Computed values

Hf4BiSbAs2 (P-6m2) was studied in DFT-r2SCAN, where its interband contribution to ε2 at 0.5 eV equals 57, its interband contribution to ε2 at 0.75 eV equals 41, its interband contribution to ε2 at 1 eV equals 33, its interband contribution to ε2 at 1.25 eV equals 29, its interband contribution to ε2 at 1.5 eV equals 22 and its interband contribution to ε2 at 2 eV equals 15.